{"formula": "TaRuZnNi", "sg": "Pmmm", "xc": "BEEF-vdW", "unit cell volume [Å³]": 56.94, "number of atoms in the cell": 4}
{"formula": "cubic HfIn", "sg": "Pm-3m", "xc": "r²SCAN", "conventional cell volume [Å³]": 43.06, "number of atoms in the cell": 2}
{"formula": "MgZn3Te4", "sg": "P-4m2", "xc": "r²SCAN", "unit cell volume [Å³]": 238.5, "number of atoms in the cell": 8, "volume per atom [Å³]": 29.81}
{"formula": "triclinic WRh4Pt7", "sg": "P-1", "xc": "r²SCAN", "volume of the conventional unit cell [Å³]": 177.1, "number of formula units Z": 1, "volume per atom [Å³]": 14.76}
{"formula": "hexagonal Yb5CuSn3", "sg": "P63/mcm", "xc": "r²SCAN", "unit cell volume (18 atoms) [Å³]": 480.4}
{"formula": "Y2Ni4ZnAs3", "sg": "P-4m2", "xc": "r²SCAN", "unit cell volume [Å³]": 155.4, "number of atoms in the cell": 10}
{"formula": "orthorhombic IrAlS", "sg": "Pmn21", "xc": "GGA-PBEsol", "unit-cell volume [Å³]": 95.53, "number of formula units Z": 2}
{"formula": "tetragonal Nb2CrZn", "sg": "P4/mmm", "xc": "r²SCAN", "unit-cell volume [Å³]": 61.57, "number of atoms in the cell": 4}
{"formula": "orthorhombic Ba2LaAuO4(O2)", "sg": "Pmc21", "xc": "r²SCAN", "conventional cell volume (Z = 2) [Å³]": 343.4}
{"formula": "half-Heusler TiPtSn", "xc": "GGA-PBEsol", "cell volume V [Å³]": 233.1, "number of atoms in the cell": 12, "volume per atom [Å³]": 19.43}
{"formula": "Ta2MoCN2", "sg": "Pm", "xc": "GGA-PBEsol", "cell volume V (6 atoms) [Å³]": 63.08, "volume per atom [Å³]": 10.51}
{"formula": "B2 CoGa", "sg": "Pm-3m", "xc": "DFT-LDA", "volume of the conventional unit cell [Å³]": 22.38, "number of formula units Z": 1, "volume per atom [Å³]": 11.19}
{"formula": "Nb3RuCN2", "sg": "Immm", "xc": "r²SCAN+rVV10", "unit cell volume (14 atoms) [Å³]": 163.0}
{"formula": "hexagonal KCu3Cr6O12", "sg": "P-62m", "xc": "r²SCAN", "unit-cell volume (Z = 1) [Å³]": 270.6, "volume per atom [Å³]": 12.30}
{"formula": "V2Al3", "sg": "Cmcm", "xc": "PET-MAD-S 1.6 (machine-learned potential)", "unit cell volume [Å³]": 289.0, "number of atoms in the cell": 20, "volume per atom [Å³]": 14.45}
{"formula": "monoclinic La2BiH3", "sg": "C2/m", "xc": "r²SCANh", "conventional cell volume [Å³]": 463.4, "number of formula units Z": 4}